LAK predicts that Ti₂InZn [P4/mmm, tetragonal] has a volume of the unit cell (4 atoms) of 71.81 Å³.
r²SCAN predicts that Ba5O4 [I4/m] has a unit cell volume (18 atoms) of 437.8 Å³.
r²SCAN predicts that Ba₂Y₂S₅ [P2₁/m, monoclinic] has a volume of the unit cell of 1971 Å³ and a number of atoms in the cell of 72.
MS-PBEl gives TmMn₂Ge₂ [I4/mmm, tetragonal] a unit cell volume of 165.6 Å³ and a number of atoms in the cell of 10.
rigid-ion Morse (force field) gives MgNi₂O₃ [Immm, orthorhombic] (remark: not the ground state) a unit cell volume (Z = 2) of 111.6 Å³.
PET-OMat-S (machine-learned potential) predicts that HgCuBrI [P3m1, trigonal] has a cell volume V of 132.8 Å³ and a number of atoms in the cell of 4.
r²SCAN gives tetragonal Mn2B [I4/mcm] a volume of the unit cell (Z = 4) of 109.9 Å³.
SevenNet-l3i5+D3(BJ) (machine-learned potential) predicts that CaPO₃ [R3̄, rhombohedral] has a volume of the conventional unit cell (hexagonal axes, 30 atoms) of 304.5 Å³.
r²SCAN+rVV10 predicts that Sn2SbSe [R-3m] has a unit-cell volume (hexagonal axes, Z = 3) of 328.1 Å³ and a volume per atom of 27.34 Å³.
r²SCAN+rVV10 predicts that KNaMg₂As₂ [P4mm, tetragonal] has a unit-cell volume of 148.1 Å³ and a number of formula units Z of 1.
MS2 predicts that MnTe [R3̄m, rhombohedral] has a unit cell volume (hexagonal axes) of 140.9 Å³ and a number of formula units Z of 3.
r²SCAN gives Th₃Ge₂ [P4/mbm, tetragonal] a cell volume of 266.2 Å³ and a number of formula units Z of 2.
HSE06 gives gillespite-type SrCrSi₄O₁₀ a conventional cell volume (64 atoms) of 876.0 Å³ and a volume per atom of 13.69 Å³.
revTPSS predicts that Ag₂GeS₃ [Cmc2₁, orthorhombic] has a cell volume V of 531.1 Å³ and a number of atoms in the cell of 24.
r²SCAN gives Gd2BiO2 [I4/mmm] a cell volume V of 208.5 Å³ and a number of formula units Z of 2.
PBEsol+D3(BJ) predicts that BaZnAsI [R3̄m, rhombohedral] has a cell volume V (hexagonal axes, Z = 6) of 704.9 Å³ and a volume per atom of 29.37 Å³.
PET-MAD-S 1.6 (machine-learned potential) gives B1 HfN a volume of the unit cell (Z = 4) of 92.96 Å³.
r²SCAN gives CoB [Pm3̄m, cubic] a cell volume V of 14.87 Å³, a number of formula units Z of 1 and a volume per atom of 7.437 Å³.
SevenNet-l3i5 (machine-learned potential) gives TlAsCl₄ [Cmmm, orthorhombic] a unit cell volume of 389.7 Å³ and a number of formula units Z of 2.
N12 gives MgCN₂ [R3̄m, rhombohedral] a volume of the unit cell (hexagonal axes) of 126.9 Å³ and a number of formula units Z of 3.
PET-OMAD-S (machine-learned potential) gives BeCdSe₂ [I4̄2d, tetragonal] a conventional cell volume (16 atoms) of 347.1 Å³ and a volume per atom of 21.69 Å³.
SevenNet-l3i5 (machine-learned potential) gives GeSnO4 [Cmmm] a volume of the unit cell of 133.8 Å³, a number of formula units Z of 2 and a volume per atom of 11.15 Å³.
r²SCAN gives AgCd₂InSe₄ [I4̄2m, tetragonal] a unit cell volume of 455.4 Å³ and a number of atoms in the cell of 16.
r²SCAN gives Nb₄Al₂C₃ [P6₃/mmc, hexagonal] a unit cell volume of 250.6 Å³ and a number of formula units Z of 2.
rVV10 gives Mg₃Te₂S [Cm, monoclinic] a cell volume V of 724.3 Å³, a number of atoms in the cell of 24 and a volume per atom of 30.18 Å³.
r²SCAN gives CaMn₄O₈ [P2₁/c, monoclinic] a volume of the conventional unit cell (Z = 4) of 561.6 Å³ and a volume per atom of 10.80 Å³.
HSE06 gives KMg₂Cd₂Bi₃ [R3̄m, rhombohedral] a cell volume V (hexagonal axes, Z = 3) of 786.5 Å³.
r²SCAN predicts that Hf₂InC [R3̄m, rhombohedral] has a unit cell volume (hexagonal axes, 12 atoms) of 210.8 Å³ and a volume per atom of 17.57 Å³.
HSE06 predicts that Y2AsPO6 [R3m] has a unit cell volume (hexagonal axes) of 514.6 Å³ and a number of formula units Z of 3.
r²SCAN gives Mn5Ru6Ga [Cmmm] a cell volume V (Z = 2) of 321.4 Å³.
PBEsol gives MgO [Fm3̄m, cubic] a volume of the conventional unit cell of 74.95 Å³ and a number of formula units Z of 4.
GFN1-xTB (tight binding) gives B6N5Sb [Cm] a unit cell volume of 204.8 Å³, a number of atoms in the cell of 24 and a volume per atom of 8.534 Å³.